First-principles data

SbB3P2As2 (space group No. 156) | SevenNet-l3i5 (machine-learned potential) | volume of the conventional unit cell: 125.4 Å³ | number of formula units Z: 1 | volume per atom: 15.68 Å³
TiGe3O8 (space group C2/m) | vdW-DF2 | volume of the conventional unit cell: 258.1 Å³ | number of formula units Z: 2
SnSc6Te4S (space group No. 12) | PET-MAD-S 1.6 (machine-learned potential) | volume of the conventional unit cell (24 atoms): 581.8 Å³
WGeO4 (space group No. 52) | PBEsol | volume of the conventional unit cell: 312.3 Å³ | number of formula units Z: 4
shandite-type Sn2Ni3S2 | r2SCAN | volume of the conventional unit cell (hexagonal axes, Z = 3): 342.3 Å³
BiNaCl4 (space group No. 12) | PET-OMAD-S+D3(BJ) (machine-learned potential) | volume of the conventional unit cell (12 atoms): 314.9 Å³
Al7Th2 (space group No. 55) | r2SCAN | volume of the conventional unit cell (Z = 2): 372.1 Å³
Cs2S (space group No. 225) | r²SCAN+rVV10 | volume of the conventional unit cell (12 atoms): 525.8 Å³
alpha-LiAlO2 (space group R-3m) | PET-MAD-S 1.6 (machine-learned potential) | volume of the conventional unit cell (hexagonal axes, 12 atoms): 95.36 Å³
HgGe2O5 (space group No. 2) | MACE-MPA-0+D3(BJ) (machine-learned potential) | volume of the conventional unit cell (16 atoms): 192.7 Å³
Ir8HfSc (space group No. 38) | r2SCAN | volume of the conventional unit cell (Z = 2): 300.4 Å³
Cu8Si (space group No. 139) | revTPSS | volume of the conventional unit cell: 204.1 Å³ | number of formula units Z: 2 | volume per atom: 11.34 Å³